When holes in NaCu2NbS4 [Ama2] is calculated with r2SCAN+SOC, the thermopower at 600 K for a doping level of 1e+18 cm⁻³ is 758 μV/K, the thermopower at 600 K for a doping level of 1e+19 cm⁻³ is 559 μV/K, the thermopower at 600 K for a doping level of 1e+20 cm⁻³ is 362 μV/K and the thermopower at 600 K for a doping level of 1e+21 cm⁻³ is 168 μV/K.